hexagonal YRu3AlSb in P-6m2, no. 187 | hybrid DFT (HSE06) (remark: doubtful) | unit cell volume (Z = 1) 107.7 Å³
Sc2Ni9Ga in P4/mmm | DFT-PBEsol | unit cell volume 141.4 Å³ | number of formula units Z 1 | volume per atom 11.78 Å³
perovskite potassium zinc trifluoride in Pm-3m, no. 221 | DFT (r2SCAN) | unit cell volume 66.40 Å³ | number of formula units Z 1
tetragonal TiAlSe in P4/nmm, no. 129 | DFT (r2SCAN) | unit cell volume 105.0 Å³ | number of formula units Z 2
hexagonal TiZnGa in P63/mmc, no. 194 | DFT-PBEsol | unit cell volume 88.81 Å³ | number of formula units Z 2
rhombohedral ScMgMnCo3 in R3m, no. 160 | DFT (r2SCAN) | unit cell volume (hexagonal axes, Z = 3) 255.2 Å³ | volume per atom 14.18 Å³
tetragonal Cu3GaTe4 in I-42m, no. 121 | DFT (r2SCAN) | unit cell volume (16 atoms) 416.7 Å³
tetragonal FePdMn2N in P4/mmm, no. 123 | MACE-MPA-0 (machine-learned potential) | unit cell volume (5 atoms) 59.46 Å³
hexagonal Ti4InSiN2 in P-6m2, no. 187 | DFT (LDA) | unit cell volume (Z = 1) 101.7 Å³
cubic CsKSe in F-43m, no. 216 | r2SCAN+D3(BJ) | unit cell volume 522.1 Å³ | number of atoms in the cell 12
Mn2Pt2Al in I4/mmm | DFT (r2SCAN) | unit cell volume (Z = 2) 145.8 Å³
monoclinic Ti3Rh6FeCo2 in C2/m, no. 12 | DFT-PBEsol (remark: not the ground state) | unit cell volume 311.6 Å³ | number of formula units Z 2